First-principles data

We ran DFT (r2SCAN) on Zn2V3TiC2 (P3m1) and found that its unit cell volume (Z = 1) is 97.92 Å³ and its volume per atom is 12.24 Å³.
We ran DFT (r2SCAN) on SnGe (R-3m) and found that its unit cell volume (hexagonal axes) is 349.7 Å³, its number of formula units Z is 6 and its volume per atom is 29.14 Å³.
We ran PET-MAD-S 1.6 (machine-learned potential) on Tl2MgCaBrCl5 (P1) (remark: doubtful) and found that its unit cell volume (10 atoms) is 274.6 Å³.
We ran SevenNet-0 (machine-learned potential) on Ni4TiZrHfAs4 (Pm) and found that its unit cell volume is 173.4 Å³, its number of atoms in the cell is 11 and its volume per atom is 15.76 Å³.
We ran DFT (r2SCAN) on Mg4CaSrO6 (C2) and found that its unit cell volume is 277.1 Å³, its number of formula units Z is 2 and its volume per atom is 11.54 Å³.
We ran MACE-MPA-0 (machine-learned potential) on V2ZnMg3O8 (R-3m) and found that its unit cell volume (hexagonal axes) is 457.9 Å³ and its number of atoms in the cell is 42.
We ran r2SCAN+rVV10 on Tl3SbS3 (R3m) and found that its unit cell volume (hexagonal axes, 21 atoms) is 580.4 Å³.
We ran MACE-MPA-0 (machine-learned potential) on Nb2Se5 (I4/mmm) and found that its unit cell volume is 567.8 Å³, its number of formula units Z is 2 and its volume per atom is 40.56 Å³.